At the r²SCAN+rVV10, with independent particles level, HgIn4S6 in C2/m shows a k (film, λ = 193 nm) of 1.88, a film refractive index at 193 nm of 1.57 and a thickness for OD 3 at 193 nm of 58 nm.

At the r²SCAN, with independent particles level, Sc$_4$Zn$_3$Ga in R$\bar{3}$m shows a k (film, λ = 193 nm) of 2.70, a film refractive index at 193 nm of 1.29 and a thickness for OD 3 at 193 nm of 40 nm.